Calculated properties

According to r²SCAN, MgRhZn4 [F-43m] has a unscreened plasma energy of free electrons of 4.97 eV, a lowest plasmon of 14.18 eV, a sunlight absorbed by an opaque piece of 45 %, a daylight through a 10 nm film of 19 % and a mean interband ε2 from 800 to 2500 nm of 24. According to HSE06 + spin-orbit coupling, WO3 [P4/nmm] has a undoped Seebeck coefficient (900 K) of -684 μV/K. According to HSE, LaPS4 [P21/c] has a computed least direct gap of 3.21 eV and a computed band gap with spin-orbit coupling of 3.14 eV. According to HSE, Nb on Th's site in TlCuThSe3 [Cmcm] has a transition level above valence band (+1/0) of 0.82 eV, a transition level below conduction band (+1/0) of 1.43 eV, a transition level above valence band (0/-1) of 1.21 eV, a transition level below conduction band (0/-1) of 1.05 eV, a transition level above valence band (-1/-2) of 1.93 eV and a transition level below conduction band (-1/-2) of 0.32 eV.